[PBEsol+DMFT] tetragonal YFe₂Al₂C in P4/mmm, No. 123: γel = 12.030 mJ/(mol K²)
[PBEsol+DMFT] RhPtNi2 in P4mm, (110) surface, 5.7 Å film: γel = 41.00 mJ/(mol K²)
[PBEsol+DMFT] trigonal V₂O in P-3m1, No. 164: γel = 6.858 mJ/(mol K²)
[DFT (r2SCAN)] Sr2Pd3InAs4 in P-4m2: distance to the convex hull = 74 meV per atom, cohesive energy of the solid = 3.74 eV atom⁻¹, D(EF) = 0.44 per eV per atom, γ_bare = 10.3 mJ/(mol K²), density = 7.13 g/cc
[r²SCAN+rVV10] monoclinic Rb₂CeSc₂S₆ in C2/m, No. 12: heat capacity at 50 K and constant volume = 73 J/(mol K), heat capacity at 100 K and constant volume = 160 J/(mol K), heat capacity at 200 K and constant volume = 233 J/(mol K), heat capacity at 298 K and constant volume = 254 J/(mol K), heat capacity at 600 K and constant volume = 270 J/(mol K), heat capacity at 1000 K and constant volume = 273 J/(mol K)
[PBEsol+DMFT] PrNiGe2 in Cmcm: γel = 4.512 mJ/(mol K²)
[DFT (r2SCAN)] hexagonal Pt₂Zn₃In₂ in P6₃/mmc, No. 194: distance to the convex hull = 21 meV per atom, cohesive energy of the solid = 3.43 eV atom⁻¹, D(EF) = 0.37 per eV per atom, γ_bare = 6.09 mJ/(mol K²), density = 10.69 g/cc, formation energy E_f calculated with spin–orbit coupling (SOC) = -0.477 eV atom⁻¹
[PBEsol+DMFT] A15 Mo₃Sn in Pm-3n, No. 223, ε_biax = -3% in the (001) plane: γel = 6.312 mJ/(mol K²)
[DFT (r2SCAN)] LaHfP2 in R-3m: distance to the convex hull = 26 meV per atom, cohesive energy of the solid = 5.87 eV atom⁻¹, D(EF) = 0.36 per eV per atom, γ_bare = 3.44 mJ/(mol K²), density = 7.14 g/cc, formation energy E_f calculated with spin–orbit coupling (SOC) = -1.601 eV atom⁻¹
[DFT (r2SCAN)] tetragonal MnNi₁₄Ge in P4/mmm, No. 123: distance to the convex hull = 31 meV per atom, cohesive energy of the solid = 4.60 eV atom⁻¹, D(EF) = 1.16 per eV per atom, γ_bare = 43.7 mJ/(mol K²), density = 9.09 g/cc
[DFT (r2SCAN)] rutile ZnF2 in P42/mnm: lattice vibrational entropy at 50 K = 4.8 J/(mol K), lattice vibrational entropy at 100 K = 19.5 J/(mol K), lattice vibrational entropy at 200 K = 50.4 J/(mol K), lattice vibrational entropy at 298 K = 74.4 J/(mol K), lattice vibrational entropy at 600 K = 123.0 J/(mol K), lattice vibrational entropy at 1000 K = 160.2 J/(mol K) [observed: standard entropy = 74 J/(mol K) (tetragonal)]
[DFT (r2SCAN)] tetragonal Mg₄ZnIn₅ in P4/mmm, No. 123: distance to the convex hull = 49 meV per atom, cohesive energy of the solid = 2.11 eV atom⁻¹, D(EF) = 0.37 per eV per atom, γ_bare = 8.7 mJ/(mol K²), density = 5.52 g/cc
[DFT (r2SCAN)] tetragonal Sc₂As in P4/nmm, No. 129: distance to the convex hull = 2 meV per atom, cohesive energy of the solid = 4.75 eV atom⁻¹, D(EF) = 0.59 per eV per atom, γ_bare = 4.17 mJ/(mol K²), density = 4.59 g/cc
[r²SCAN+U] ilmenite-type NiMnO₃ in R-3, No. 148: average atomic volume at 300 K = 9.58 A^3/atom, crystal density (300 K) = 5.60 g/cc, static bulk modulus = 205 GPa, bulk modulus of elasticity at 0 K = 198 GPa, bulk modulus of elasticity at 300 K = 196 GPa, isobaric heat capacity at 300 K = 91.0 J/(mol K)
[PBEsol+DMFT] orthorhombic Zr₂Ti₂Al₃ in Cmmm, No. 65: γel = 12.628 mJ/(mol K²)
[DFT (r2SCAN)] Cr2Co3Ni3 in Pmmm: distance to the convex hull = 114 meV per atom, cohesive energy of the solid = 4.29 eV atom⁻¹, D(EF) = 0.80 per eV per atom, γ_bare = 14.96 mJ/(mol K²), density = 8.57 g/cc
[DFT (r2SCAN)] tetragonal Mg₁₅ZnO₁₆ in P4/mmm, No. 123: lattice vibrational entropy at 50 K = 6 J/(mol K), lattice vibrational entropy at 100 K = 48 J/(mol K), lattice vibrational entropy at 200 K = 240 J/(mol K), lattice vibrational entropy at 298 K = 448 J/(mol K), lattice vibrational entropy at 600 K = 922 J/(mol K), lattice vibrational entropy at 1000 K = 1309 J/(mol K)
[DFT (r2SCAN)] Zr5Sn3Si in P63/mcm: distance to the convex hull = 0.0 meV per atom, cohesive energy of the solid = 5.54 eV atom⁻¹, D(EF) = 0.52 per eV per atom, γ_bare = 10.98 mJ/(mol K²), density = 7.29 g/cc, formation energy E_f calculated with spin–orbit coupling (SOC) = -0.776 eV atom⁻¹
[r²SCAN+rVV10] monoclinic InSbS in C2/m, No. 12: lattice vibrational entropy at 50 K = 21.3 J/(mol K), lattice vibrational entropy at 100 K = 48.6 J/(mol K), lattice vibrational entropy at 200 K = 89.7 J/(mol K), lattice vibrational entropy at 298 K = 117.0 J/(mol K), lattice vibrational entropy at 600 K = 167.7 J/(mol K), lattice vibrational entropy at 1000 K = 205.5 J/(mol K)
[PBEsol+DMFT] Cu2Co3PtAl2 in Pmmm: γel = 100.56 mJ/(mol K²)
[PBEsol+DMFT] FeSc2Si2 in P4/mbm, on the lattice of FeTi2Si2: γel = 12.325 mJ/(mol K²)
[PBEsol+DMFT] Ti6C3S2 in C2/m: γel = 12.27 mJ/(mol K²)
[r²SCAN+rVV10] orthorhombic CaSn₂Te₄ in Cmcm, No. 63: distance to the convex hull = 84 meV per atom, cohesive energy of the solid = 3.37 eV atom⁻¹, D(EF) = 0.06 per eV per atom, γ_bare = 1.05 mJ/(mol K²), density = 5.82 g/cc, formation energy E_f calculated with spin–orbit coupling (SOC) = -0.627 eV atom⁻¹
[r²SCAN, harmonic] orthorhombic KNaB₂Te₂O₁₀ in Pna2₁, No. 33: upper-to-lower edge frequency ratio of the lowest phonon band gap (r2SCAN, 1 if no gap) = 1.09, E_ZPE (r2SCAN) = 86.7 meV per atom, lattice vibrational entropy (r2SCAN, T = 298 K) = 254 J/(mol K)
[DFT (r2SCAN)] monoclinic Ba₃Mg₇Ag₄ in C2/m, No. 12: distance to the convex hull = 45 meV per atom, cohesive energy of the solid = 2.26 eV atom⁻¹, D(EF) = 0.66 per eV per atom, γ_bare = 21.8 mJ/(mol K²), density = 4.38 g/cc
[DFT (r2SCAN)] cubic Ni₂₁Pt₂B₆ in Fm-3m, No. 225: distance to the convex hull = 27 meV per atom, cohesive energy of the solid = 5.23 eV atom⁻¹, D(EF) = 0.88 per eV per atom, γ_bare = 60.3 mJ/(mol K²), density = 9.89 g/cc, formation energy E_f calculated with spin–orbit coupling (SOC) = -0.194 eV atom⁻¹
[DFT (r2SCAN)] cubic NdCu₄Ag in F-43m, No. 216: distance to the convex hull = 0.0 meV per atom, D(EF) = 0.43 per eV per atom, γ_bare = 6.00 mJ/(mol K²), density = 9.07 g/cc
[DFT (r2SCAN)] orthorhombic BaCu₅Al₂ in Immm, No. 71: distance to the convex hull = 219 meV per atom, cohesive energy of the solid = 3.58 eV atom⁻¹, D(EF) = 0.48 per eV per atom, γ_bare = 9.04 mJ/(mol K²), density = 6.06 g/cc
[DFT (r2SCAN)] trigonal MgHf₂Pd₃ in P-3m1, No. 164: distance to the convex hull = 27 meV per atom, cohesive energy of the solid = 5.13 eV atom⁻¹, D(EF) = 0.59 per eV per atom, γ_bare = 8.34 mJ/(mol K²), density = 11.05 g/cc, formation energy E_f calculated with spin–orbit coupling (SOC) = -0.676 eV atom⁻¹
[r²SCAN+rVV10] non-crystalline 39.9Al₂O₃-60.1CaO (mol%) (remark: a learned potential made the glass): vibrational entropy at 300 K = 2.06 k_B per atom, E_ZPE = 78.1 meV per atom
[DFT (r2SCAN)] monoclinic BiGaTi₂S₆ in P2₁/m, No. 11: distance to the convex hull = 64 meV per atom, cohesive energy of the solid = 4.31 eV atom⁻¹, D(EF) = 0.14 per eV per atom, γ_bare = 3.4 mJ/(mol K²), density = 4.36 g/cc, formation energy E_f calculated with spin–orbit coupling (SOC) = -1.058 eV atom⁻¹
[r²SCAN, harmonic] LaAuTl2 in I4/mmm: upper-to-lower edge frequency ratio of the lowest phonon band gap (r2SCAN, 1 if no gap) = 1.34, E_ZPE (r2SCAN) = 12.1 meV per atom, lattice vibrational entropy (r2SCAN, T = 298 K) = 225.6 J/(mol K)